{"formula": "MgGa2SiAs4", "sg": "I-42m", "case": "start: r²SCAN, carriers: electrons", "xc": "G₀W₀@r2SCAN", "electron mass by G0W0, in the lightest direction [mₑ]": 0.13, "electron mass by G0W0, in the heaviest direction [mₑ]": 0.20, "assured density-of-states mass of the electrons by G0W0 [mₑ]": 0.13, "complexity factor of the electrons by G0W0": 1.1, "assured complexity factor of the electrons by G0W0": 0.9}